Computed values

Within r²SCAN+rVV10, KNdS2 in R-3m is found to have a heat capacity at 50 K and constant volume of 28.4 J/(mol K), a heat capacity at 100 K and constant volume of 63.2 J/(mol K), a heat capacity at 200 K and constant volume of 87.6 J/(mol K), a heat capacity at 298 K and constant volume of 94.0 J/(mol K), a heat capacity at 600 K and constant volume of 98.4 J/(mol K) and a heat capacity at 1000 K and constant volume of 99.2 J/(mol K).
MgLuNO in P4/mmm was studied in PET-OMAD-S (machine-learned potential), where its lowest optical phonon frequency at Γ (imaginary shown as negative) equals 175.8 cm^-1, its direction-averaged CLTE at 300 K equals 8.288 ×10⁻⁶ K⁻¹, its CTE perpendicular to c at 300 K equals 7.236 ×10⁻⁶ K⁻¹, its αc at 300 K equals 10.39 ×10⁻⁶ K⁻¹, its mode-averaged Grüneisen parameter at T = 300 K equals 1.586 and its constant-pressure heat capacity at 300 K equals 82.28 J/(mol K).
L12 Ni3Ge was studied in r²SCAN, harmonic, where its upper edge divided by lower edge of the lowest-frequency gap in the r2SCAN phonon spectrum (set to 1 without a gap) equals 1, its ZPVE (r²SCAN) equals 36.0 meV atom⁻¹ and its S_vib(298 K, r2SCAN) equals 115.6 J/(mol K).
Within PBEsol+DMFT, HfTi2O in Cmmm is found to have a Sommerfeld constant of 5.944 mJ/(mol K²).
glassy 35.3La2O3-33.1TiO2-23ZrO2-8.6Sc2O3 (mol%) was studied in r²SCAN+rVV10 (remark: a learned potential made the glass), where its phonon contribution to the entropy at 300 K equals 2.62 k_B per atom and its zero point energy EZP equals 61.1 meV atom⁻¹.
Within r2SCAN meta-GGA, Ag3TiS4 in I-42m is found to have an energy above the hull (EAH) of 67 meV atom⁻¹, a cohesion energy of 3.71 eV atom⁻¹, a DOS at the Fermi level of 0.72 per eV per atom, a Sommerfeld parameter γ from the bare DOS at EF of 13.68 mJ/(mol K²) and a mass per unit volume of 4.56 g/cm3.
FeIr8 in I4/mmm was studied in PBEsol+DMFT, where its Sommerfeld constant equals 27.720 mJ/(mol K²).
Within r2SCAN meta-GGA, Y6MnSi2S14 in P3 is found to have a phonon entropy at 50 K of 48 J/(mol K), a phonon entropy at 100 K of 182 J/(mol K), a phonon entropy at 200 K of 444 J/(mol K), a phonon entropy at 298 K of 637 J/(mol K), a phonon entropy at 600 K of 1012 J/(mol K) and a phonon entropy at 1000 K of 1300 J/(mol K).
BaCaCrF7 in P2/c was studied in r²SCAN+U, where its phonon entropy at 50 K equals 21 J/(mol K), its phonon entropy at 100 K equals 73 J/(mol K), its phonon entropy at 200 K equals 173 J/(mol K), its phonon entropy at 298 K equals 252 J/(mol K), its phonon entropy at 600 K equals 412 J/(mol K) and its phonon entropy at 1000 K equals 535 J/(mol K).
YMn6Si6 in P6/mmm was studied in r2SCAN meta-GGA, where its energy above the hull (EAH) equals 45 meV atom⁻¹, its cohesion energy equals 4.36 eV atom⁻¹, its DOS at the Fermi level equals 0.21 per eV per atom, its Sommerfeld parameter γ from the bare DOS at EF equals 6.4 mJ/(mol K²) and its mass per unit volume equals 5.59 g/cm3.
TbNi9In2 in P4/mbm was studied in r2SCAN meta-GGA, where its energy above the hull (EAH) equals 6 meV atom⁻¹, its DOS at the Fermi level equals 0.77 per eV per atom, its Sommerfeld parameter γ from the bare DOS at EF equals 21.7 mJ/(mol K²), its mass per unit volume equals 9.48 g/cm3 and its net magnetisation without the 4f contribution equals 0.00 μB per formula unit.
Within r2SCAN meta-GGA, Mg2ZnO3 in P-3m1 is found to have a phonon entropy at 50 K of 2.4 J/(mol K), a phonon entropy at 100 K of 15.6 J/(mol K), a phonon entropy at 200 K of 58.8 J/(mol K), a phonon entropy at 298 K of 99.6 J/(mol K), a phonon entropy at 600 K of 190.8 J/(mol K) and a phonon entropy at 1000 K of 264.0 J/(mol K).
Within r2SCAN meta-GGA, Pd8Sb2Se in C2/m is found to have an energy above the hull (EAH) of 58 meV atom⁻¹, a cohesion energy of 4.01 eV atom⁻¹, a DOS at the Fermi level of 0.37 per eV per atom, a Sommerfeld parameter γ from the bare DOS at EF of 9.7 mJ/(mol K²), a mass per unit volume of 10.61 g/cm3 and a ΔHf (incl. SOC) of -0.324 eV atom⁻¹.
GeS2 in P6_3mc (element: Ge) was studied in r²SCAN+rVV10, harmonic, where its upper edge divided by lower edge of the lowest-frequency gap in the r2SCAN phonon spectrum (set to 1 without a gap) equals 1, its ZPVE (r²SCAN) equals 43.0 meV atom⁻¹, its S_vib(298 K, r2SCAN) equals 78.9 J/(mol K), its centroid of the Ge-projected phonon DOS calculated with r2SCAN equals 178 cm^-1, its germanium mean force constant ⟨F⟩ calculated with r2SCAN equals 169 N/m and its single-axis r.m.s. atomic displacement √⟨u²⟩ of Ge at T = 0 K (r2SCAN meta-GGA) equals 0.0424 Å. Experimentally, GeS2 (phase not stated) has a standard entropy of 87.4 J/(mol K) (298 K).
Within r2SCAN meta-GGA, Ca3AgIn3Sn2 in P-62m is found to have an energy above the hull (EAH) of 2 meV atom⁻¹, a cohesion energy of 3.11 eV atom⁻¹, a DOS at the Fermi level of 0.21 per eV per atom, a Sommerfeld parameter γ from the bare DOS at EF of 4.59 mJ/(mol K²), a mass per unit volume of 5.70 g/cm3 and a ΔHf (incl. SOC) of -0.577 eV atom⁻¹.
CoSnNb2O8 in C2 was studied in a learned potential, harmonic, on a structure that the potential relaxed and DFT didn't, where its upper edge divided by lower edge of the lowest-frequency gap in the phonon spectrum computed with a machine-learning force field (1 without a gap) equals 1, its zero-point vibrational energy (ZPVE) from a machine-learning interatomic potential equals 70.3 meV atom⁻¹ and its MLIP vibrational entropy S_vib at 298 K equals 217 J/(mol K).
ScZr4Te8 in R-3m was studied in r²SCAN+rVV10, where its energy above the hull (EAH) equals 23 meV atom⁻¹, its cohesion energy equals 4.83 eV atom⁻¹, its DOS at the Fermi level equals 0.47 per eV per atom, its Sommerfeld parameter γ from the bare DOS at EF equals 14.3 mJ/(mol K²), its mass per unit volume equals 6.25 g/cm3 and its ΔHf (incl. SOC) equals -1.117 eV atom⁻¹.
Within r2SCAN meta-GGA, Y3Au2Al in P4/mmm is found to have an energy above the hull (EAH) of 41 meV atom⁻¹, a cohesion energy of 4.56 eV atom⁻¹, a DOS at the Fermi level of 0.48 per eV per atom, a Sommerfeld parameter γ from the bare DOS at EF of 6.84 mJ/(mol K²), a mass per unit volume of 8.19 g/cm3 and a ΔHf (incl. SOC) of -0.777 eV atom⁻¹.
Ni3Sb2S2 in I213 was studied in r2SCAN meta-GGA, where its energy above the hull (EAH) equals 35 meV atom⁻¹, its cohesion energy equals 3.89 eV atom⁻¹, its DOS at the Fermi level equals 0.27 per eV per atom, its Sommerfeld parameter γ from the bare DOS at EF equals 4.41 mJ/(mol K²), its mass per unit volume equals 6.69 g/cm3 and its ΔHf (incl. SOC) equals -0.324 eV atom⁻¹.
CsCaZnF6 in C2/m was studied in r2SCAN meta-GGA, where its energy above the hull (EAH) equals 41 meV atom⁻¹, its cohesion energy equals 4.02 eV atom⁻¹, its DOS at the Fermi level equals 0.23 per eV per atom, its Sommerfeld parameter γ from the bare DOS at EF equals 4.77 mJ/(mol K²) and its mass per unit volume equals 3.95 g/cm3.
Within PBEsol+DMFT, Sc4NbV3Si4 in I-42m is found to have a Sommerfeld constant of 47.35 mJ/(mol K²).
Within r²SCAN+rVV10, RuCl2F5 in P-1 is found to have an energy above the hull (EAH) of 54 meV atom⁻¹, a cohesion energy of 3.17 eV atom⁻¹, a DOS at the Fermi level of 0.32 per eV per atom, a Sommerfeld parameter γ from the bare DOS at EF of 5.92 mJ/(mol K²) and a mass per unit volume of 3.21 g/cm3.
Within r²SCAN+rVV10, ZnNiTe in R3m is found to have an energy above the hull (EAH) of 72 meV atom⁻¹, a cohesion energy of 3.32 eV atom⁻¹, a DOS at the Fermi level of 0.56 per eV per atom, a Sommerfeld parameter γ from the bare DOS at EF of 3.93 mJ/(mol K²), a mass per unit volume of 7.24 g/cm3 and a ΔHf (incl. SOC) of -0.281 eV atom⁻¹.
Within a learned potential, quasi-harmonic to first order, at constant pressure, without any electrons' part, on a structure that the potential relaxed and DFT didn't, Ti4ON4 in I4/m is found to have a MLIP-predicted specific heat at constant pressure at 300 K of 162.9 J/(mol K).
SrPt2Ga in R-3m was studied in r2SCAN meta-GGA, where its energy above the hull (EAH) equals 2 meV atom⁻¹, its cohesion energy equals 4.94 eV atom⁻¹, its DOS at the Fermi level equals 0.38 per eV per atom, its Sommerfeld parameter γ from the bare DOS at EF equals 3.60 mJ/(mol K²), its mass per unit volume equals 11.85 g/cm3 and its ΔHf (incl. SOC) equals -0.914 eV atom⁻¹.
Pd2VMo2Se10 in P-3m1 was studied in PBEsol+DMFT, where its Sommerfeld constant equals 30.47 mJ/(mol K²).
Within r2SCAN meta-GGA, Y2Ru3Ga in R-3m is found to have an energy above the hull (EAH) of 2 meV atom⁻¹, a cohesion energy of 5.45 eV atom⁻¹, a DOS at the Fermi level of 0.60 per eV per atom, a Sommerfeld parameter γ from the bare DOS at EF of 8.46 mJ/(mol K²) and a mass per unit volume of 8.51 g/cm3.
Rb3Sr2UO6 in C2/m was studied in r²SCAN+U, where its heat capacity at 50 K and constant volume equals 78 J/(mol K), its heat capacity at 100 K and constant volume equals 154 J/(mol K), its heat capacity at 200 K and constant volume equals 235 J/(mol K), its heat capacity at 298 K and constant volume equals 265 J/(mol K), its heat capacity at 600 K and constant volume equals 290 J/(mol K) and its heat capacity at 1000 K and constant volume equals 296 J/(mol K).
YMg4Rh in Pmma was studied in r2SCAN meta-GGA, where its energy above the hull (EAH) equals 32 meV atom⁻¹, its cohesion energy equals 3.04 eV atom⁻¹, its DOS at the Fermi level equals 0.59 per eV per atom, its Sommerfeld parameter γ from the bare DOS at EF equals 8.40 mJ/(mol K²) and its mass per unit volume equals 3.63 g/cm3.
TiSnS3 in Pnma was studied in r²SCAN+rVV10, where its heat capacity at 50 K and constant volume equals 32.0 J/(mol K), its heat capacity at 100 K and constant volume equals 67.5 J/(mol K), its heat capacity at 200 K and constant volume equals 103.0 J/(mol K), its heat capacity at 298 K and constant volume equals 114.0 J/(mol K), its heat capacity at 600 K and constant volume equals 122.0 J/(mol K) and its heat capacity at 1000 K and constant volume equals 123.5 J/(mol K).
MgMn4Rh5 in P4/mmm was studied in r2SCAN meta-GGA, where its energy above the hull (EAH) equals 2 meV atom⁻¹, its cohesion energy equals 4.62 eV atom⁻¹, its DOS at the Fermi level equals 0.71 per eV per atom, its Sommerfeld parameter γ from the bare DOS at EF equals 16.6 mJ/(mol K²) and its mass per unit volume equals 8.99 g/cm3.
Within r2SCAN meta-GGA, Y2FeCuC in P4/mmm is found to have an energy above the hull (EAH) of 26 meV atom⁻¹, a cohesion energy of 5.15 eV atom⁻¹, a DOS at the Fermi level of 0.40 per eV per atom, a Sommerfeld parameter γ from the bare DOS at EF of 4.75 mJ/(mol K²) and a mass per unit volume of 5.70 g/cm3.